Simulation summary

Y₄AgAl₃ (I4/mmm) by DFT-r2SCAN -> conventional cell volume (16 atoms) 380.0 Å³, volume per atom 23.75 Å³
ordered Ge₀.₈Sn₀.₁Si₀.₁ (Cm) by GFN1-xTB (tight binding) -> conventional cell volume (20 atoms) 494.6 Å³
CsMgSb (P-6m2) by r2SCAN+rVV10 -> conventional cell volume 120.9 Å³, number of formula units Z 1, volume per atom 40.30 Å³
Y₂AuSe (Cmcm) by DFT-r2SCAN -> conventional cell volume (Z = 4) 386.6 Å³
VMoTe4 (P-6m2) by r2SCAN+rVV10 -> conventional cell volume 155.4 Å³, number of atoms in the cell 6
RbAgHfTe₃ (P2₁/m) by DFT-r2SCAN -> conventional cell volume (12 atoms) 395.8 Å³
Ti₃GeO₈ (C222) by optB88-vdW -> conventional cell volume (Z = 2) 277.2 Å³
Ir₄Sb₄TeS₃ (R3) by MACE-MPA-0+D3(BJ) (machine-learned potential) -> conventional cell volume (hexagonal axes) 696.8 Å³, number of formula units Z 3
ScGaSiO₅ (P2₁/c) by DFT-r2SCAN -> conventional cell volume (Z = 4) 393.9 Å³
Hf₁₇Pd₆Cu₂ (I4/mmm) by DFT-PBEsol -> conventional cell volume (Z = 2) 937.5 Å³
Na₂InGaH₄ (Amm2) by DFT-r2SCAN -> conventional cell volume 258.3 Å³, number of formula units Z 2
SrLa₃Al₂ (Pmc2₁) by DFT-r2SCAN -> conventional cell volume 381.0 Å³, number of atoms in the cell 12, volume per atom 31.75 Å³
α-MoO₃ by PBE+D3 (remark: D3 may have made this false) -> conventional cell volume (Z = 4) 208.8 Å³, volume per atom 13.05 Å³
Ti₃Co₃SnSi₂ (P-62m) by optB86b-vdW -> conventional cell volume (Z = 1) 125.6 Å³, volume per atom 13.96 Å³
Gd(NO₃)(OH)₂ (P2₁) by DFT-PBE -> conventional cell volume (Z = 2) 191.9 Å³, volume per atom 10.66 Å³
NiAu (R-3m) by DFT (LDA) -> conventional cell volume (hexagonal axes) 82.42 Å³, number of formula units Z 3